DFT results

BaInSn3 [#63] / r2SCAN / optical absorption per unit volume of a small spherical particle in water between 400 and 700 nm: 12 μm²/μm³ / optical absorption per unit volume of a small spherical particle in water between 700 and 1350 nm: 4.3 μm²/μm³
BeInAlTeSe3 [#1], at 6 GPa / r²SCAN+D3(BJ)-ATM / softest optical mode frequency at q = 0 (negative if unstable): 69.35 cm^-1 / mean high-frequency relative permittivity: 6.962 / directionally averaged long-wavelength refractive index: 2.639
SrGa2Ge2O8 [#15], compare: structure / PBEsol against the same structure relaxed again / ΔE (PBEsol) with respect to the trial's reported lower-lying structure: 25 meV atom⁻¹
PdAgAu6 [#123] / r2SCAN / real part of the dielectric function at 633 nm: -8.6 / imaginary part of the dielectric function at 633 nm: 9.5
Sr2CeTa2N6 [#139] / r²SCAN shifted to the HSE06 gap / RI (long-wavelength limit): 2.86 / high-frequency dielectric constant: 8.17 / refractive index at 589 nm: 3.59 / long-wavelength Δn: 0.137 / Δn at 589 nm: 0.616 / absorption threshold for vertical transitions at α = 1 μm⁻¹: 1.87 eV
cubic PrN(100)/tetragonal CuAlS2(101) heterostructure / r²SCAN+rVV10 with HSE06 band edges (remark: 4f levels left out) / barrier height for holes going from PrN to CuAlS2: 1.80 eV / barrier height for electrons going from CuAlS2 to PrN: -0.917 eV
CdHfO3 [#148] / PBEsol / formation energy: -2.61 eV per atom
hexagonal Sm(0001) on top of monoclinic AlNbO4(001) / r²SCAN+rVV10 with HSE06 band edges (remark: this method failed a lab check: a barrier's change between two metals on one substrate; 4f levels left out) / barrier height Φ_Bn: 0.31 eV / barrier height Φ_Bp: 4.81 eV
rock-salt TlCl [#225] / r²SCAN+rVV10 / formation energy: -1.18 eV per atom [experiment: TlCl (Pm-3m): formation enthalpy -204.1 kJ/mol (298 K)]
HoSe2 [#129] / r2SCAN / real part of the dielectric function at 633 nm: 1.2 / imaginary part of the dielectric function at 633 nm: 1.8
YZrPt2 [#11] / r2SCAN / shear modulus G: 34.9 GPa / Young modulus: 96.4 GPa / Poisson ratio (ν): 0.38 / mass density: 11.5 g cm⁻³ / bulk modulus B: 133 GPa / elastic anisotropy index Aᵁ: 0.91
Ga3AlB4N8 [#8] / rVV10 / theoretical largest energy gap near the Fermi level: 2.058 eV / theoretical gap between the highest occupied and lowest unoccupied levels: 2.058 eV
LiV3O8 [#11] / r2SCAN / energy above the hull (EAH): 0.0 meV atom⁻¹ / crystal binding energy relative to isolated atoms: 5.70 eV per atom / mass density: 3.55 g cm⁻³
Cs2ZnO2 [#72], temperature: 900, bands: hse06, carriers: electrons, doping: 19 / strained cells' stresses (r²SCAN) / longitudinal modulus used as AMSET input: 38 GPa
TiO2(100) (P42/mnm) with a hexagonal TaB2(10-11) overlayer / r²SCAN+rVV10 / shortest distance across the interface: 1.47 angstrom / interfacial dipole energy: -0.93 eV
AgZn2GaSe4 [#121], silver diffusing interstitially, ion charge: 1, path: the easiest / HSE06 on a learned potential's paths / diffusion barrier: 0.21 eV
VF4 [P21/c], at 300 K / r²SCAN+U+rVV10 / lattice thermal conductivity (κ_l) along [100]: 1.6 W/m-K / κ_ph ∥ b: 2.7 W/m-K / lattice part of the thermal conductivity along c: 4.0 W/m-K
LaAuGa5 [#123] / r2SCAN / atomic volume: 20.6 A^3/atom
Li2PbUBr8 [#2] / r²SCAN+U / energy above the hull (EAH): 27 meV atom⁻¹ / mass density: 4.54 g cm⁻³
cubic NaCl(110)/orthorhombic Sr3As4(110) heterostructure, fit 3 / r²SCAN+rVV10 with HSE06 band edges / barrier height for holes going from NaCl to Sr3As4: -4.39 eV / barrier height for electrons going from Sr3As4 to NaCl: 1.16 eV
C8H16BaN4O9S2 [P-1] / r²SCAN+rVV10 / d_NN(O–H): 0.97 angstrom / d_NN(N–H): 1.03 angstrom / d_NN(C–H): 1.08 angstrom / d_NN(C–O): 1.26 angstrom / d_NN(C–N): 1.35 angstrom / d_NN(C–S): 1.67 angstrom
La2RhAg [#11] / r2SCAN / avg. Bader charge (La): 1.30 e / avg. Bader charge (Rh): -1.59 e / avg. Bader charge (Ag): -1.00 e
Y3Ge7 [#65] / r2SCAN (remark: metallic, and in good metals electrons carry most of the heat) / Pugh's ductility index (B/G): 1.94 / longitudinal speed of sound: 4.62 km/s / S-wave velocity V_S: 2.55 km/s / v_m: 2.84 km/s / Debye temperature θ_D: 308 K / minimal lattice thermal conductivity (k_min): 0.72 W/m-K
DyAgTe2 [#113], (100) facet, 3.5 Å film / LDA / largest on-site spin moment: 4.968 μB
Mg4FeO5 [#2] / r²SCAN+U / electron DOS mass m_de: 2.6 m_0 / effective density of states in the conduction band at room temperature: 1.1e+20 cm^-3 / CB1–CB2 separation within the CBM spin channel: 0.01 eV / hole mass: 18 m_0 / density of states effective mass of holes: 18 m_0 / effective valence band density of states (300 K): 1.8e+21 cm^-3
theta-TaN [P-6m2], +1.5% biaxial strain in the (10-10) plane / optB88-vdW / softest optical mode frequency at q = 0 (negative if unstable): 478.5 cm^-1
FeNi3Rh2 [C2/m] / r²SCAN with spin–orbit coupling / magnetocrystalline anisotropy constant: 1.70 MJ/m³ / E_MAE: 0.19 meV per magnetic atom / μ₀H_a: 3.8 T / magnetic hardness parameter: 1.30 / theoretical maximum energy product: 254 kJ/m³ / μ₀M_spin: 1.13 T
K2ZnSi2O6 [C2221] / r²SCAN shifted to the HSE06 gap / RI (long-wavelength limit): 1.58 / high-frequency dielectric constant: 2.50 / refractive index at 589 nm: 1.59 / long-wavelength Δn: 0.007 / Δn at 589 nm: 0.006 / Abbe number (ν_d): 68
P63/mmc BaAgSb(0001) on F-43m AlAs(111)A / r²SCAN+rVV10 / separation work: 0.60 J/m^2 / shortest distance across the interface: 3.20 angstrom / interfacial dipole energy: -1.84 eV
hexagonal MoSi2 / HSE06 / theoretical electronic band gap: 0.55 eV
hexagonal PtSn(10-10) with a tetragonal CoPt(001) overlayer / r²SCAN+rVV10 / separation work: 2.74 J/m^2 / shortest distance across the interface: 2.61 angstrom / Φ(CoPt) − Φ(PtSn): 0.73 eV
LaY2RhPd2Sn3 [#38] / PET-OMat-S (machine-learned potential) / bulk elastic modulus: 92 GPa